rhombohedral InCu2Ba [R-3m]; HSE06; unit cell volume (hexagonal axes, 12 atoms) 310.2 Å³
tetragonal PbHg2GeP4 [I-4]; PET-OMat-S (machine-learned potential); unit cell volume 408.8 Å³; number of atoms in the cell 16; volume per atom 25.55 Å³
tetragonal CuCoW [I4mm]; vdW-DF-cx; unit cell volume 74.62 Å³; number of atoms in the cell 6
orthorhombic Ni2PrSiGe [Cmcm]; PBEsol (remark: not the ground state); unit cell volume (20 atoms) 311.6 Å³
orthorhombic BiCu2Tl [Pmmn]; HSE06; unit cell volume (Z = 2) 168.2 Å³
tetragonal MnSr2O2Cl2 [I4/mmm]; r²SCAN; unit cell volume 261.0 Å³; number of atoms in the cell 14; volume per atom 18.64 Å³
orthorhombic Au2Tl2Se3S [Amm2]; PBEsol; unit cell volume 408.6 Å³; number of atoms in the cell 16
rhombohedral Sn2PbSr [R-3m]; r²SCAN; unit cell volume (hexagonal axes) 1098 Å³; number of formula units Z 9; volume per atom 30.49 Å³
trigonal GeSSe [P-3m1]; optB88-vdW; unit cell volume (Z = 2) 132.4 Å³
MgCd2ZnS4 [Pm]; r²SCAN+D4; unit cell volume 183.6 Å³; number of formula units Z 1
trigonal Ge5Si3 [P3m1]; PET-OMAD-S (machine-learned potential); unit cell volume (8 atoms) 173.0 Å³
orthorhombic Li5RbO6 [Imm2]; vdW-DF2; unit cell volume (24 atoms) 290.5 Å³
AlSb3Nb4O16 [P1]; PBEsol (remark: doubtful: the cell isn't fully relaxed); unit cell volume (Z = 1) 321.1 Å³; volume per atom 13.38 Å³
hexagonal In3La5 [P63/mcm]; r²SCAN; unit cell volume 558.5 Å³; number of formula units Z 2; volume per atom 34.90 Å³
tetragonal YCa2P [P4/nmm]; r²SCAN; unit cell volume 267.1 Å³; number of formula units Z 2
CsCl-type TmAu [Pm-3m]; r²SCAN; unit cell volume (Z = 1) 43.64 Å³
orthorhombic cesium tetrathiotungstate [Pnma]; r²SCAN+rVV10; unit cell volume (28 atoms) 922.3 Å³
tetragonal Ga3PtIr2 [P4/mmm]; PBEsol; unit cell volume (Z = 1) 84.96 Å³
PtGaSn [F-43m]; r²SCAN+rVV10; unit cell volume 237.7 Å³; number of formula units Z 4
tetragonal Pt2GeSi [P4/mmm]; PBE; unit cell volume 63.36 Å³; number of atoms in the cell 4
SiGe3 [Cc]; GFN1-xTB (tight binding); unit cell volume (16 atoms) 350.4 Å³; volume per atom 21.90 Å³
La2PtAlSn2 [Imm2]; SevenNet-l3i5 (machine-learned potential); unit cell volume (12 atoms) 321.2 Å³
orthorhombic Al3Fe3Mn2 [Immm]; MACE-MPA-0 (machine-learned potential); unit cell volume (16 atoms) 186.4 Å³
cubic VSrF6 [Fm-3m]; PBEsol; unit cell volume (32 atoms) 609.2 Å³; volume per atom 19.04 Å³